Computed values

1. Zn(IO3)2·2H2O [P-1]: r2SCAN+rVV10 elastic stiffness C11 50.3 GPa, elastic stiffness C12 20.0 GPa, elastic stiffness C13 32.1 GPa, elastic stiffness C22 56.5 GPa, elastic stiffness C23 25.0 GPa, elastic stiffness C33 96.2 GPa
2. IrNi2Nb2 [P4/mbm]: DFT-r2SCAN elastic stiffness C11 422 GPa, elastic stiffness C12 168 GPa, elastic stiffness C13 185 GPa, elastic stiffness C33 360 GPa, elastic stiffness C44 117 GPa, elastic stiffness C66 138 GPa